DFT results

| Formula | Symmetry | Method | Remark | Result |
|---|---|---|---|---|
| tetragonal TiSnPb$_{2}$O$_{6}$ | P4/mmm | rSCAN | - | cell volume 127.5 Å³; number of atoms in the cell 10; volume per atom 12.75 Å³ |
| trigonal Ge$_{2}$SbGaTe$_{5}$ | P3m1 | rev-vdW-DF2 | - | cell volume (Z = 1) 254.8 Å³; volume per atom 28.31 Å³ |
| orthorhombic Mo$_{2}$AsP | Pmc2$_{1}$ | DFT (PBEsol) | - | cell volume 120.2 Å³; number of formula units Z 2 |
| tetragonal Nb$_{2}$Fe$_{2}$La$_{3}$Sr$_{2}$P$_{2}$N$_{7}$ | I4/mmm | DFT (r2SCAN) | - | cell volume 594.4 Å³; number of formula units Z 2; volume per atom 16.51 Å³ |
| NiCuAl | Cmcm | DFT (r2SCAN) | - | cell volume 140.2 Å³; number of atoms in the cell 12 |
| C2HO2NS2 | P21/c | rev-vdW-DF2 | - | cell volume 452.2 Å³; number of atoms in the cell 32 |
| cubic HgLu$_{2}$S$_{4}$ | Fd-3m | DFT (PBE) | - | cell volume 1385 Å³; number of atoms in the cell 56 |
| tetragonal ZnIr$_{2}$Fe | P4/mmm | DFT (PBEsol) | not the ground state | cell volume 52.14 Å³; number of atoms in the cell 4 |
| Ba3Dy2P4S16 | Pbcn | HSEsol | - | cell volume (100 atoms) 2434 Å³ |
| tetragonal AlAcSrO$_{4}$ | I4mm | SevenNet-0+D3(BJ) (machine-learned potential) | - | cell volume (14 atoms) 182.7 Å³; volume per atom 13.05 Å³ |
| Au3Zn | Pm-3m | DFT (PBE) | - | cell volume 68.50 Å³; number of formula units Z 1 |
| tetragonal Ga$_{2}$Pd$_{2}$Sr | I4/mmm | DFT-LDA | doubtful: it relaxed to a cell whose proportions differ from the given one's by over 8% | cell volume 188.3 Å³; number of atoms in the cell 10 |
| monoclinic AlBeSiP$_{3}$ | Cc | DFT (PBEsol) | - | cell volume (24 atoms) 425.2 Å³ |
| rhombohedral In$_{2}$Ta$_{2}$CS$_{2}$ | R-3m | vdW-DF3-opt2 | - | cell volume (hexagonal axes) 397.5 Å³; number of atoms in the cell 21; volume per atom 18.93 Å³ |
| tetragonal TaK$_{2}$SbO$_{6}$ | P4/mmm | DFT (r2SCAN) | - | cell volume (10 atoms) 126.0 Å³; volume per atom 12.60 Å³ |
| Ba2SrMgS4 | Cmmm | PET-OMat-S (machine-learned potential) | - | cell volume (16 atoms) 467.5 Å³; volume per atom 29.22 Å³ |
| orthorhombic BaIBr | Pnma | rev-vdW-DF2 | - | cell volume (Z = 4) 456.8 Å³ |
| rhombohedral In$_{3}$Mg$_{2}$ | R-3m | DFT (r2SCAN) | - | cell volume (hexagonal axes) 357.0 Å³; number of formula units Z 3 |
| Sc5SiSe3S | Cm | HSE12s | - | cell volume (Z = 2) 394.1 Å³ |
| Sn2Si | I41/amd | GFN1-xTB (tight binding) | - | cell volume 232.6 Å³; number of formula units Z 4 |
| tetragonal ordered Sn$_{0.5}$Ge$_{0.5}$O$_{2}$ | I4$_{1}$md | rigid-ion Morse (force field) | - | cell volume 256.5 Å³; number of atoms in the cell 24; volume per atom 10.69 Å³ |
| Zn2Pt3 | R-3m | DFT (PBEsol) | - | cell volume (hexagonal axes, 15 atoms) 218.0 Å³ |
| stannite SnZnCu$_{2}$Se$_{4}$ | - | AM05 | - | cell volume 365.4 Å³; number of formula units Z 2 |
| Co2GeSi | P21/m | DFT (PBE) | - | cell volume 100.0 Å³; number of formula units Z 2 |